W2YCsO8 [P-3m1, #164] / r2SCAN shifted to the HSE06 gap / direct-transition absorption onset at α = 1 × 10⁴ cm⁻¹ 6.30 eV / computed absorption threshold measured from the band-gap energy 0.11 eV / direct-transition absorption onset at α = 10 × 10⁴ cm⁻¹ 6.52 eV / α_dir(589 nm) 0.00 per μm / maximum theoretical PV efficiency for a 0.5-micrometer-thick absorber (direct absorption only) 0.0 %
Sr17Ge6N14 [P-1, #2] / r2SCAN / mean Bader atomic volume of strontium 19.9 Å^3 / mean Bader atomic volume of germanium 27.8 Å^3 / mean Bader atomic volume of nitrogen 19.1 Å^3
C6H18B10O2 [P-1, #2] / r2SCAN+rVV10 / electron effective mass at 15° from [110] 4.2 m_0 / electron effective mass at 7° from [01−1] 7.6 m_0 / electron effective mass at 16° from [1−10] 9.2 m_0
AgSrO2 [P4/mmm, #123] / MACE-MPA-0 (machine-learned potential) / lowest optical-branch frequency at the BZ center (negative for an imaginary mode) 66.40 cm-1
NiCl2(0001) covered by Au(111) / r2SCAN+rVV10 (remark: this method failed a lab check: work of separation) / ideal work of separation 0.405 J m⁻²
AlV3 [P4/mmm, #123] / AM05 / volume 13.5 A^3/atom
GaBe2CuS4 [I-42m, #121], at 600 kelvin / r2SCAN / κ_lat 8.4 W m⁻¹ K⁻¹ / kL (no isotope scattering) 8.4 W m⁻¹ K⁻¹ / lattice thermal conductivity of a polycrystal with 100 nm grains 4.9 W m⁻¹ K⁻¹ / thermal diffusivity α (lattice only) 3.5 mm²/s / volumetric heat capacity at constant volume 2.39 MJ/(m³ K) / heat-capacity-weighted anharmonic phonon linewidth as a percentage of frequency 2.0
gadolinium iridate [Fd-3m, #227] / r2SCAN / Gd-site Vzz -23.3 ×10²¹ V/m² / Gd quadrupolar asymmetry parameter ηQ 0.00 / Gd quadrupolar coupling constant CQ (absolute value) 715 MHz / highest Gd NQR frequency 358 MHz
orthorhombic holmium nickel oxide / r2SCAN / shortest Ni–O bond length 1.91 angstrom / shortest Ho–O bond length 2.23 angstrom
Bi2TiO5 [Cmc21] / r2SCAN / average on-site IFC (Bi) 195 N/m / average on-site IFC (Ti) 543 N/m / average on-site IFC (O) 174 N/m
SnCaTl2Cl6 [R3, #146] / HSE06 / computed energy band gap 4.01 eV
Cu5MgSc4 [P4/mmm, #123] / r2SCAN / enthalpy of formation -0.23 eV atom⁻¹
CuPd6Ni8 [P-1, #2] / r2SCAN / ħω_p 5.05 eV / square root of the mean-square Fermi velocity 3.84 ×10⁵ m/s / ρλ 10.7 ×10⁻¹⁶ Ω m² / lowest free-carrier plasma energy 4.63 eV / Drude plasma energy (maximum over directions) 5.60 eV / resistivity × MFP along the best axis 8.24 ×10⁻¹⁶ Ω m²
Al2Fe7Ti2Si [Immm, #71] / r2SCAN / highest magnetic moment on any atom 2.58 Bohr magnetons / saturation magnetization 0.00 T / absolute spin polarisation at the Fermi level 0.00 % / E(lowest non-FM order) − E(FM) -19 meV per magnetic atom
Cu2SnGeO6 [Pmm2], -1.5% biaxial strain in the (001) plane / rev-vdW-DF2 / volume 12.1 A^3/atom
NiY8Te4Se3 [R-3m, #166] / r2SCAN+rVV10 / Ni-site Vzz -0.92 ×10²¹ V/m² / Ni quadrupolar asymmetry parameter ηQ 0.00 / Ni quadrupolar coupling constant CQ (absolute value) 3.59 MHz / highest Ni NQR frequency 1.80 MHz / Se-site Vzz 3.08 ×10²¹ V/m² / Se quadrupolar asymmetry parameter ηQ 0.02